We ran HSE06 with r²SCAN's spin-orbit shift on a HfSe2/HfSSe van der Waals heterostructure and found that its calculated bandgap of the bottom layer is 1.411 eV and its calculated bandgap of the top layer is 1.132 eV.
We ran HSE06 with r²SCAN's spin-orbit shift on BiTeI on Mo0.75W0.25Se2 and found that its calculated bandgap of the bottom layer is 1.78 eV and its calculated bandgap of the top layer is 1.17 eV.